Calculated properties

DFT (r2SCAN) gives RbBa2TaO5 (Immm, orthorhombic) (biaxial ε_∥ = -0.8%, (010) plane) (remark: doubtful: two programs disagree under PBEsol) a total (electronic + ionic) dielectric constant of 26.4.